| crystal | symmetry | functional | V/N [Å³/atom] |
|---|---|---|---|
| SrLaAg₂Si₂ | No. 164 | PBEsol | 23.5 |